Computed values

SnBi4As3 in R3m
functional: r2SCAN, from the Fermi surface
direction-averaged plasma frequency: 2.71 eV

MoON in I41md
functional: r2SCAN, from the Fermi surface
direction-averaged plasma frequency: 4.38 eV